Calculated properties

P 2p3/2 in VP2O7 (P21, #4) was studied in DFT-HSE06, where its electron binding energy with the valence band edge Ev taken as zero equals 130.71 eV.
KTlCuBr4 (P-1) was studied in r2SCAN+U+rVV10, where its net spin moment equals 0.00 Bohr magnetons per atom.